Simulation summary

BaCr2Te4 (Pnma, No. 62) / r²SCAN+rVV10 / density: 6.29 g/cm³ / energy above competing phases: 22 meV/atom / cohesive energy: 3.73 eV/atom
BaZnGe (P6_3/mmc, No. 194), spin polarisation off / r²SCAN / density: 5.53 g/cm³ / cohesive energy: 3.06 eV/atom / states at Fermi level: 0.167 per eV per atom
CsNaSn (P-3m1, No. 164) / rev-vdW-DF2 / density: 3.00 g/cm³ / energy above competing phases: 54 meV/atom / states at Fermi level: 0.22 per eV per atom
Ti5SnN (C2/m) / r²SCAN / density: 5.65 g/cm³ / energy above competing phases: 51 meV/atom / cohesive energy: 5.27 eV/atom / states at Fermi level: 0.57 per eV per atom
Fe6Al5Ge (P2/m, No. 10) / r²SCAN / density: 5.85 g/cm³
Cu2SeBr (R3m, No. 160) / rev-vdW-DF2 / density: 5.44 g/cm³ / energy above competing phases: 17 meV/atom / states at Fermi level: 0.54 per eV per atom
TiNbSn2 (Pmm2, No. 25) / r²SCAN / density: 7.74 g/cm³ / energy above competing phases: 21 meV/atom / cohesive energy: 4.66 eV/atom / states at Fermi level: 0.34 per eV per atom
magnesium alanate (P-3m1, No. 164) / r²SCAN+rVV10 / density: 1.07 g/cm³; vs lab value: density 1.1 g/cm³
ordered Sc0.75Ga0.25N (C2/c, No. 15) / r²SCAN / density: 4.914 g/cm³ / mean distance to the nearest neighbour: 2.192 Å / lattice constant a: 10.83 Å / lattice constant b: 6.315 Å / lattice constant c: 5.446 Å / β of the conventional cell: 109.0 °
TlReF6 (C2/m, No. 12) / r²SCAN / density: 6.32 g/cm³
beta-CeZnPO / r²SCAN / density: 5.84 g/cm³ / energy above competing phases: -73 meV/atom / cohesive energy: 4.96 eV/atom
Cu2In3Sn (P4/nmm, No. 129) / r²SCAN / density: 7.77 g/cm³ / cohesive energy: 3.08 eV/atom / states at Fermi level: 0.305 per eV per atom
CaPbSe2 (I41/amd) / r²SCAN+rVV10 / density: 6.11 g/cm³ / energy above competing phases: 17 meV/atom / cohesive energy: 4.17 eV/atom
BaMgFe4O7 (Cc, No. 9) / r²SCAN+U / density: 4.92 g/cm³ / energy above competing phases: 63 meV/atom
AgZnGa (P3m1, No. 156) / r²SCAN / density: 8.28 g/cm³ / energy above competing phases: 70 meV/atom / cohesive energy: 2.36 eV/atom / states at Fermi level: 0.30 per eV per atom
YbCu3Mn4O12 (Im-3) / r²SCAN+U / density: 6.76 g/cm³ / energy above competing phases: 14 meV/atom / states at Fermi level: 0.31 per eV per atom
ZnMnGa4S8 (P-4, No. 81) / r²SCAN+rVV10 / density: 3.71 g/cm³ / energy above competing phases: 2 meV/atom / cohesive energy: 3.89 eV/atom
Nb2AlB6 (P6/mmm, No. 191) / r²SCAN+rVV10 / density: 5.70 g/cm³ / energy above competing phases: 37 meV/atom / cohesive energy: 6.65 eV/atom / states at Fermi level: 0.27 per eV per atom
BaPdSc2O6 (P63/mcm) / r²SCAN / density: 4.48 g/cm³ / energy above competing phases: 53 meV/atom / cohesive energy: 5.83 eV/atom
LaZrPO6 (P312, No. 149) / r²SCAN / density: 5.161 g/cm³ / mean distance to the nearest neighbour: 1.848 Å / lattice constant a: 5.121 Å / lattice constant c: 5.059 Å / mean distance from the P site to its 6 nearest neighbours: 1.727 Å
CuAl2-type diiron boride / r²SCAN / density: 7.41 g/cm³; vs lab value: density 7.43 g/cm³
In2NbO5 (Cm, No. 8) / r²SCAN / density: 6.10 g/cm³ / energy above competing phases: 51 meV/atom / cohesive energy: 5.40 eV/atom
scandium iodide (P6_3/m, No. 176), initial structure: P63 / HSE06+D3 / density: 3.920 g/cm³ / mean distance to the nearest neighbour: 2.904 Å / lattice constant a: 10.48 Å / lattice constant c: 3.794 Å / shortest distance from Sc to another atom: 2.904 Å; vs lab value: ScI3 (R-3): density 4.7 g/cm³
La6Ga24Sb29 (P-3m1, No. 164) / GGA-PBEsol / density: 5.78 g/cm³ / energy above competing phases: 39 meV/atom / states at Fermi level: 0.12 per eV per atom
SrCaAg2Bi2 (P2_1/m, No. 11) / r²SCAN+rVV10 / density: 7.57 g/cm³ / energy above competing phases: 10 meV/atom / cohesive energy: 3.26 eV/atom / states at Fermi level: 0.01 per eV per atom
Zr2BSe (R-3m) / r²SCAN / density: 6.41 g/cm³ / energy above competing phases: 44 meV/atom / cohesive energy: 6.23 eV/atom / states at Fermi level: 0.32 per eV per atom
bismuth triborate (C2, No. 5) / r²SCAN+rVV10 / density: 5.18 g/cm³ / energy above competing phases: 37 meV/atom / cohesive energy: 6.19 eV/atom; vs lab value: density 4.896 g/cm³
HfSeI (P4_2/mmc, No. 131) / rev-vdW-DF2 / density: 7.86 g/cm³ / energy above competing phases: -1 meV/atom / states at Fermi level: 0.42 per eV per atom
Li2Mg3Ge2Se8 (Pc, No. 7) / r²SCAN / density: 3.78 g/cm³ / energy above competing phases: 24 meV/atom / cohesive energy: 3.42 eV/atom
ScAuAl (P-62c, No. 190), +0.8% (10-10) biaxial strain / GGA-PBEsol / density: 8.146 g/cm³ / mean distance to the nearest neighbour: 2.706 Å / strain normal to the (10-10) plane: -0.706 %
Co63Cr20Zr17 amorphous alloy / r²SCAN (remark: a learned potential made the glass) / density: 7.91 g/cm³
Nd5AgTe4 (I4/m, No. 87) / r²SCAN / density: 7.04 g/cm³ / energy above competing phases: 9 meV/atom / states at Fermi level: 0.38 per eV per atom